DFT results

Fe3Mn in C2/m | DFT (r2SCAN) | total spin moment per formula unit 0.00 μB